Computed values

Ba$_3$HfTa$_2$S$_9$ (P6$_3$/mmc, #194), compare: mixture by BEEF-vdW → energy of formation ΔE$_f$ at the BEEF-vdW level -1.643 eV atom⁻¹, σ(ΔE$_f$) over the BEEF-vdW ensemble 0.147 eV atom⁻¹, ensemble spread of the energy of decomposition into competing phases 12 meV per atom, fraction of ensemble samples in which its formation from the competing phases is energetically favourable 0.00 %